With r2SCAN+rVV10, we obtain for monoclinic CsRb3Ag2Bi2 (space group Pm) a 5p orbital population per Cs atom (occupied states) of 6.0, a mean energy of the filled cesium 5p states measured from the valence band edge of -9.43 eV, a 4p orbital population per Rb atom (occupied states) of 6.0, a mean energy of the filled rubidium 4p states measured from the valence band edge of -12.08 eV, a 4d orbital population per Ag atom (occupied states) of 9.9 and a mean energy of the filled silver 4d states measured from the valence band edge of -3.82 eV.

Calculations on Sr2Pd4AuSb3 (space group P-4m2) with DFT (r2SCAN) yield a 4d orbital population per Pd atom (occupied states) of 9.4, a DOS-weighted average of E − EF over occupied Pd 4d states of -3.15 eV, a 5d orbital population per Au atom (occupied states) of 9.8, a DOS-weighted average of E − EF over occupied Au 5d states of -4.22 eV, a 5s orbital population per Sb atom (occupied states) of 1.7 and a DOS-weighted average of E − EF over occupied Sb 5s states of -9.82 eV.

With DFT (r2SCAN), we obtain for orthorhombic Sr2LaGaO5 (space group Fmmm) a 5d orbital population per La atom (occupied states) of 1.2, a mean energy of the filled lanthanum 5d states measured from the valence band edge of -2.40 eV, a 4f orbital population per La atom (occupied states) of 0.2, a mean energy of the filled lanthanum 4f states measured from the valence band edge of -1.51 eV, a 4s orbital population per Ga atom (occupied states) of 0.5 and a mean energy of the filled gallium 4s states measured from the valence band edge of -5.42 eV.

Calculations on orthorhombic ordered RhGe0.5Si0.5 (space group Pmn2_1) with DFT (r2SCAN) yield a 4d orbital population per Rh atom (occupied states) of 8.4, a DOS-weighted average of E − EF over occupied Rh 4d states of -3.04 eV, a 4s orbital population per Ge atom (occupied states) of 1.4, a DOS-weighted average of E − EF over occupied Ge 4s states of -9.18 eV, a 4p orbital population per Ge atom (occupied states) of 2.6 and a DOS-weighted average of E − EF over occupied Ge 4p states of -4.04 eV.